| Crystal | Symmetry | Method | Result | experiment |
|---|---|---|---|---|
| Cr₂Ni₅Ir₂ | P-1, no. 2 | DFT-r2SCAN | E_hull 93 meV/atom; atomization energy per atom 4.96 eV atom⁻¹; DOS(EF) 0.99 per eV per atom; band-structure Sommerfeld coefficient γ_band 20.88 mJ/(mol K²); theoretical density 12.14 g cm⁻³; ΔEf with SOC -0.025 eV atom⁻¹ | - |
| Sc₁₃In₂ | P-1, no. 2 | DFT-r2SCAN | E_hull 77 meV/atom; atomization energy per atom 3.94 eV atom⁻¹; DOS(EF) 0.96 per eV per atom; band-structure Sommerfeld coefficient γ_band 33.9 mJ/(mol K²); theoretical density 3.70 g cm⁻³ | - |
| TiNb3B4 | Pmm2 | DFT-r2SCAN | E_hull 0.0 meV/atom; atomization energy per atom 6.96 eV atom⁻¹; DOS(EF) 0.25 per eV per atom; band-structure Sommerfeld coefficient γ_band 4.72 mJ/(mol K²); theoretical density 6.85 g cm⁻³ | - |
| HfNb2 | Fd-3m | DFT-r2SCAN | E_hull 55 meV/atom; atomization energy per atom 6.35 eV atom⁻¹; DOS(EF) 1.93 per eV per atom; band-structure Sommerfeld coefficient γ_band 13.68 mJ/(mol K²); theoretical density 10.19 g cm⁻³; ΔEf with SOC 0.053 eV atom⁻¹ | - |
| ScAu₆Zn₆ | Immm, no. 71 | DFT-r2SCAN | E_hull 14 meV/atom; atomization energy per atom 2.92 eV atom⁻¹; DOS(EF) 0.34 per eV per atom; band-structure Sommerfeld coefficient γ_band 10.3 mJ/(mol K²); theoretical density 12.71 g cm⁻³; ΔEf with SOC -0.358 eV atom⁻¹ | - |
| Sr3YAl8 | R3m | DFT-r2SCAN | E_hull 37 meV/atom; atomization energy per atom 3.52 eV atom⁻¹; DOS(EF) 0.41 per eV per atom; band-structure Sommerfeld coefficient γ_band 11.5 mJ/(mol K²); theoretical density 3.49 g cm⁻³ | - |
| NpRu₂ | Fd-3m, no. 227 | DFT-r2SCAN | E_hull 0.0 meV/atom; atomization energy per atom 5.87 eV atom⁻¹; DOS(EF) 0.96 per eV per atom; band-structure Sommerfeld coefficient γ_band 6.78 mJ/(mol K²); theoretical density 13.78 g cm⁻³; ΔEf with SOC -0.229 eV atom⁻¹ | - |
| K₃Cu₂HgF₉ | P-3m1, no. 164 | DFT-r2SCAN | E_hull 38 meV/atom; atomization energy per atom 3.53 eV atom⁻¹; DOS(EF) 0.12 per eV per atom; band-structure Sommerfeld coefficient γ_band 4.2 mJ/(mol K²); theoretical density 4.70 g cm⁻³; ΔEf with SOC -2.278 eV atom⁻¹ | - |
| NdPd₂Ge | Pnma, no. 62 | DFT-r2SCAN | E_hull 0.0 meV/atom; DOS(EF) 0.40 per eV per atom; band-structure Sommerfeld coefficient γ_band 3.72 mJ/(mol K²); theoretical density 9.30 g cm⁻³ | - |
| YAl | Pbcm, no. 57 | DFT-r2SCAN | E_hull 0.0 meV/atom; atomization energy per atom 4.34 eV atom⁻¹; DOS(EF) 0.58 per eV per atom; band-structure Sommerfeld coefficient γ_band 2.72 mJ/(mol K²); theoretical density 4.09 g cm⁻³ | YAl (Cmcm): density 3.921 g/cm³ (X-ray density) |
| MgZrSb₂ | Imm2, no. 44 | r2SCAN+rVV10 | E_hull 62 meV/atom; atomization energy per atom 3.94 eV atom⁻¹; DOS(EF) 0.22 per eV per atom; band-structure Sommerfeld coefficient γ_band 2.08 mJ/(mol K²); theoretical density 5.80 g cm⁻³; ΔEf with SOC -0.592 eV atom⁻¹ | - |
| Sc₄SnGeC | Cmcm, no. 63 | DFT-r2SCAN | E_hull 40 meV/atom; atomization energy per atom 5.27 eV atom⁻¹; DOS(EF) 0.07 per eV per atom; band-structure Sommerfeld coefficient γ_band 1.19 mJ/(mol K²); theoretical density 4.53 g cm⁻³; ΔEf with SOC -0.857 eV atom⁻¹ | - |
| Mo3RuB3 | Cmcm | DFT-r2SCAN | E_hull 46 meV/atom; atomization energy per atom 6.37 eV atom⁻¹; DOS(EF) 0.54 per eV per atom; band-structure Sommerfeld coefficient γ_band 8.89 mJ/(mol K²); theoretical density 9.17 g cm⁻³ | - |
| Ca₂Co₂O₅ | Ima2, no. 46 | r2SCAN+U | E_hull 71 meV/atom; DOS(EF) 0.09 per eV per atom; band-structure Sommerfeld coefficient γ_band 1.98 mJ/(mol K²); theoretical density 4.32 g cm⁻³ | - |
| LaIrSn₃ | I4mm, no. 107 | DFT-r2SCAN | E_hull 29 meV/atom; atomization energy per atom 4.80 eV atom⁻¹; DOS(EF) 0.31 per eV per atom; band-structure Sommerfeld coefficient γ_band 3.70 mJ/(mol K²); theoretical density 9.03 g cm⁻³; ΔEf with SOC -0.622 eV atom⁻¹ | - |
| NbPd₂Zn | P4/mmm, no. 123 | DFT-r2SCAN | E_hull 5 meV/atom; atomization energy per atom 4.49 eV atom⁻¹; DOS(EF) 0.47 per eV per atom; band-structure Sommerfeld coefficient γ_band 4.40 mJ/(mol K²); theoretical density 10.27 g cm⁻³ | - |
| La₅Pb₃Sb | P6₃/mcm, no. 193 | DFT-r2SCAN | E_hull 76 meV/atom; atomization energy per atom 4.33 eV atom⁻¹; DOS(EF) 0.29 per eV per atom; band-structure Sommerfeld coefficient γ_band 6.12 mJ/(mol K²); theoretical density 7.73 g cm⁻³; ΔEf with SOC -0.944 eV atom⁻¹ | - |
| NbCoIrZn | F-43m | DFT-r2SCAN | E_hull 0.0 meV/atom; atomization energy per atom 5.33 eV atom⁻¹; DOS(EF) 0.33 per eV per atom; band-structure Sommerfeld coefficient γ_band 3.12 mJ/(mol K²); theoretical density 11.99 g cm⁻³; ΔEf with SOC -0.388 eV atom⁻¹ | - |
| CaY₅Pd₆ | Immm, no. 71 | DFT-r2SCAN | E_hull 20 meV/atom; atomization energy per atom 4.80 eV atom⁻¹; DOS(EF) 0.51 per eV per atom; band-structure Sommerfeld coefficient γ_band 14.5 mJ/(mol K²); theoretical density 7.24 g cm⁻³ | - |
| LaPu₂I₆ | C2/m, no. 12 | r2SCAN+rVV10 | E_hull 46 meV/atom; atomization energy per atom 3.71 eV atom⁻¹; DOS(EF) 0.64 per eV per atom; band-structure Sommerfeld coefficient γ_band 13.68 mJ/(mol K²); theoretical density 6.54 g cm⁻³; ΔEf with SOC -1.385 eV atom⁻¹ | - |
| Sc₃Pt₂Ga₉ | Immm, no. 71 | DFT-r2SCAN | E_hull 57 meV/atom; atomization energy per atom 4.15 eV atom⁻¹; DOS(EF) 0.32 per eV per atom; band-structure Sommerfeld coefficient γ_band 10.4 mJ/(mol K²); theoretical density 8.04 g cm⁻³; ΔEf with SOC -0.646 eV atom⁻¹ | - |
| HfCoRh₄Zn₂ | P4/mmm, no. 123 | DFT-r2SCAN | E_hull 48 meV/atom; atomization energy per atom 5.03 eV atom⁻¹; DOS(EF) 0.63 per eV per atom; band-structure Sommerfeld coefficient γ_band 11.84 mJ/(mol K²); theoretical density 11.46 g cm⁻³; ΔEf with SOC -0.557 eV atom⁻¹ | - |
| Na5Cu3(PO4)4 | P-1 | DFT-r2SCAN | E_hull 22 meV/atom; atomization energy per atom 4.74 eV atom⁻¹; DOS(EF) 0.07 per eV per atom; band-structure Sommerfeld coefficient γ_band 4.8 mJ/(mol K²); theoretical density 3.45 g cm⁻³ | - |
| TaFe₂Al₅ | I4/mmm, no. 139 | DFT-r2SCAN | E_hull 60 meV/atom; atomization energy per atom 4.65 eV atom⁻¹; DOS(EF) 0.36 per eV per atom; band-structure Sommerfeld coefficient γ_band 6.72 mJ/(mol K²); theoretical density 6.31 g cm⁻³; ΔEf with SOC -0.244 eV atom⁻¹ | - |